Simulation summary

compound  symmetry  method  conventional cell volume [Å³]  number of formula units Z  volume per atom [Å³]
SrCaMg2Zn2Ge4  C222  r²SCAN  421.8  2  21.09